Computed values

LiTlHfF6 (P312) / r²SCAN+rVV10 / conventional cell volume (Z = 1) 148.6 Å³